Calculated properties

Formula & Symmetry & System & Theory & Remark & Result \\
\hline
AgMg2InSe4 & I-42m & In vacancy, in the growth that favours it most & r2SCAN+rVV10 with HSE06 band edges & further charges may be stable & defect formation energy ΔH$_{D}$,q (q = -3, E$_{F}$ = E$_{V}$) 7.53 eV \\
C8H10CoN4O6S2 & P-1 & - & r2SCAN+rVV10 and HSE06 & - & strongest infrared line wavenumber 3002 cm⁻¹; intensity of the strongest infrared line 6762 km/mol; combined IR intensity of all vibrational modes 37069 km/mol; frequency of the highest polar LO mode 3522 cm⁻¹ \\
NaUICl4 & C2/m & - & r2SCAN+U & - & Bader volume averaged over Na sites 10.1 Å³; Bader volume averaged over U sites 20.0 Å³; Bader volume averaged over I sites 52.4 Å³; Bader volume averaged over Cl sites 36.5 Å³ \\
TiFeCuGa & F-43m, No. 216 & - & r2SCAN & - & interband contribution to ε$_{2}$ at 3 eV 17; interband contribution to ε$_{2}$ at 5 eV 9.9 \\
NiCr$_{2}$S$_{4}$ & C2/m, No. 12 & at 600 K & r2SCAN & - & median phonon MFP for thermal transport 15 nm; median v$_{g}$ (heat carriers) 3.3 km/s; κ-weighted median phonon relaxation time 4.0 ps \\
RaNiC$_{2}$ & P4/nmm, No. 129 & - & r2SCAN+rVV10 & - & magnetization M 0.00 μB per atom \\
BaSrAg2Se2F2 & P4mm & - & r2SCAN with spin–orbit coupling & - & n$_{i}$(900 K) 4.6e+15 cm⁻³ \\
Ag4Ga4S6TeSe & P1 & - & PBEsol & - & electron effective mass 0.11 m0 \\
Cr4MnGa & C2/m & - & r2SCAN & - & number of 3d electrons per chromium atom in filled states 5.1; occupied Cr 3d band center relative to the Fermi level -2.51 eV; number of 3d electrons per manganese atom in filled states 5.6; occupied Mn 3d band center relative to the Fermi level -3.34 eV; number of 4s electrons per gallium atom in filled states 1.2; occupied Ga 4s band center relative to the Fermi level -7.72 eV \\
NaBa$_{2}$CuH$_{6}$ & Fm-3m, No. 225 & - & r2SCAN shifted to the HSE06 gap & - & direct contribution to the absorption coefficient at 589 nm 5.2 per μm; limiting efficiency of a 0.5-micrometre-thick solar cell based on the direct absorption spectrum 25.2 % \\
Hf$_{4}$RhPd$_{3}$ & Pm, No. 6 & - & r2SCAN & - & density of states at the Fermi level 0.69 per eV per atom \\
Gd$_{2}$W$_{2}$O$_{9}$ & P2$_{1}$/c, No. 14 & - & r2SCAN & - & elastic modulus c$_{44}$ 25.2 GPa; elastic modulus c$_{55}$ 83.6 GPa; elastic modulus c$_{66}$ 74.5 GPa; elastic modulus c$_{15}$ -30.5 GPa; elastic modulus c$_{25}$ -5.8 GPa; elastic modulus c$_{35}$ 24.6 GPa \\
BaCu$_{6}$As$_{2}$ & P4/mmm, No. 123 & $\mathrm{Ge_{As}}$, 25% Ge & r2SCAN & - & electronic DOS in a window of about ±0.4 eV centered on the Fermi energy 0.325 states/eV per atom \\
Ca$_{3}$Sc$_{2}$TaN$_{6}$ & C2/m, No. 12 & - & r2SCAN & - & electric field gradient V$_{zz}$ at Sc 1.04 ×10²¹ V/m²; EFG asymmetry parameter η at the Sc site 0.06; magnitude of e²qQ/h at the Sc site 5.53 MHz; highest Sc NQR frequency 1.19 MHz; electric field gradient V$_{zz}$ at Ta 3.28 ×10²¹ V/m²; EFG asymmetry parameter η at the Ta site 0.25 \\
Pm-3n Nb3Pt(110) on Fm-3m Cu(110), fit 2 & - & - & r2SCAN+rVV10 & - & ideal work of separation 4.46 J m-2; minimum interfacial distance 2.54 Å; V$_{CPD}$ -0.363 eV \\
Rb$_{6}$NpO$_{6}$ & R-3, No. 148 & - & r2SCAN+U & - & computed minimum vertical gap between the valence and conduction bands 2.46 eV; bandgap calculated with spin–orbit coupling (SOC) 2.31 eV \\
Zn3HgSSeTe2 & Cm & - & PBEsol & - & atomic volume 25.6 Å³ per atom \\
Ni$_{3}$Ga & Pm-3m, No. 221 & - & PBEsol & - & lowest zone-centre optic mode frequency (negative when imaginary) 181.4 cm⁻¹ \\
AgAuInAlTe4 & I-4 & temperature: 300, bands: hse06, carriers: electrons, doping: 19 & strained cells' levels (r2SCAN, without spin-orbit coupling) & - & CBM deformation potential E$_{def}$ 6.1 eV \\
MgTaCo$_{2}$ & Fm-3m, No. 225 & - & r2SCAN & - & C12 118.5 GPa; C44 110.3 GPa; largest atomic spin magnetic moment 0.850 μ_B; polycrystalline Poisson's ratio ν (Hill average) 0.262; longitudinal wave velocity of the polycrystalline aggregate 5.522 km/s; transverse wave speed c$_{T}$ in a polycrystalline solid 3.135 km/s \\
Pt$_{4}$Sn$_{3}$Sb & P6$_{3}$/mmc, No. 194 & - & r2SCAN & - & calculated density 12.79 g cm⁻³; formation energy ΔE$_{cp}$ relative to the most competing phases 3 meV per atom; energy of cohesion 4.91 eV per atom; Fermi-level density of states 0.40 per eV per atom \\
ordered ZnSn$_{0.5}$Si$_{0.5}$N$_{2}$ & Pmn2$_{1}$, No. 31 & at 600 K & r2SCAN & - & cubic force at classical thermal amplitudes (% of harmonic) 20; percentage contribution of four-phonon processes to the scattering of heat-carrying phonons 9; coherences' conductivity κ$_{C}$ as a percentage of total lattice thermal conductivity 2 \\
BaAuTeF & P4/nmm & holes & r2SCAN with spin–orbit coupling & The undoped crystal's own electrons and holes change the coefficient by 10 μV/K or more up to 10¹⁸ per cm³ at 900 K, and the second set's often at heavier doping and lower temperature too. Those values hang on the gap, and on giving electrons and holes the same relaxation time. r2SCAN usually makes a gap too narrow. HSE06 gives these bands a gap of 1.33 eV & maximum PF/τ at 600 K 17 ×10¹⁰ W/(m K² s); maximum PF/τ at 900 K 29 ×10¹⁰ W/(m K² s) \\
B2 YIn & Pm-3m & - & r2SCAN & - & colour parameter L* 82; a* value 0.00; yellowness (b*) -2; C* 2 \\